1. Zr3GaC2 (space group P63/mmc): r²SCAN highest mode slope 4.0 cm-1/GPa, highest mode Gruneisen parameter 1.04, least Gruneisen parameter of modes from 50 cm-1 0.98, bulk modulus 154 GPa
2. Ce6Mg23Si (space group Fm-3m): r²SCAN highest mode slope 10.4 cm-1/GPa, highest mode Gruneisen parameter 1.35, least Gruneisen parameter of modes from 50 cm-1 0.2, bulk modulus 39 GPa
3. Mg3Ni5O8 (space group R-3m): r2SCAN+U highest mode slope 3.5 cm-1/GPa, highest mode Gruneisen parameter 1.20, least Gruneisen parameter of modes from 50 cm-1 0.62, bulk modulus 191 GPa
4. HfAl4C4 (space group P-3m1): r²SCAN highest mode slope 5.8 cm-1/GPa, highest mode Gruneisen parameter 1.24, least Gruneisen parameter of modes from 50 cm-1 0.4, bulk modulus 188 GPa
5. In3AlSb4 (space group I-42m): r2SCAN+rVV10 highest mode slope 8.9 cm-1/GPa, highest mode Gruneisen parameter 1.42, least Gruneisen parameter of modes from 50 cm-1 -0.6, bulk modulus 49 GPa
6. alpha-gadolinium sesquisulfide: r²SCAN highest mode slope 4.3 cm-1/GPa, highest mode Gruneisen parameter 1.05, least Gruneisen parameter of modes from 50 cm-1 0.8, bulk modulus 81 GPa
7. Ca2Pt3O8 (space group R-3m): r²SCAN highest mode slope 5.1 cm-1/GPa, highest mode Gruneisen parameter 1.07, least Gruneisen parameter of modes from 50 cm-1 -0.4, bulk modulus 130 GPa
8. CF-type monocalcium aluminate: r²SCAN highest mode slope 3.4 cm-1/GPa, highest mode Gruneisen parameter 0.88, least Gruneisen parameter of modes from 50 cm-1 0.86, bulk modulus 204 GPa
9. Mg2Si5N8 (space group Cc): r²SCAN highest mode slope 7.0 cm-1/GPa, highest mode Gruneisen parameter 1.08, least Gruneisen parameter of modes from 50 cm-1 -4.2, bulk modulus 165 GPa
10. NaCl·2H2O (space group P21/c): r2SCAN+rVV10 highest mode slope -1.9 cm-1/GPa, highest mode Gruneisen parameter -0.01, least Gruneisen parameter of modes from 50 cm-1 -1.2, bulk modulus 22 GPa
11. Cu3Mo2O10 (space group P21/c): r²SCAN highest mode slope 0.0 cm-1/GPa, highest mode Gruneisen parameter 0.00, least Gruneisen parameter of modes from 50 cm-1 -2.7, bulk modulus 32 GPa
12. V3CAs (space group Cmcm): r²SCAN highest mode slope 2.9 cm-1/GPa, highest mode Gruneisen parameter 0.73, least Gruneisen parameter of modes from 50 cm-1 0.4, bulk modulus 194 GPa
13. BaIr2P2 (space group I4/mmm): r²SCAN highest mode slope 2.8 cm-1/GPa, highest mode Gruneisen parameter 0.66, least Gruneisen parameter of modes from 50 cm-1 0.66, bulk modulus 102 GPa
14. BaGdO3 (space group R-3c): r²SCAN highest mode slope 6.7 cm-1/GPa, highest mode Gruneisen parameter 1.20, least Gruneisen parameter of modes from 50 cm-1 -0.15, bulk modulus 103 GPa
15. Co2B (dicobalt boride) (space group I4/mcm): r²SCAN highest mode slope 3.3 cm-1/GPa, highest mode Gruneisen parameter 1.71, least Gruneisen parameter of modes from 50 cm-1 1.29, bulk modulus 277 GPa
16. Hf3GeO8 (space group I-42m): r²SCAN highest mode slope 3.2 cm-1/GPa, highest mode Gruneisen parameter 0.94, least Gruneisen parameter of modes from 50 cm-1 -0.33, bulk modulus 227 GPa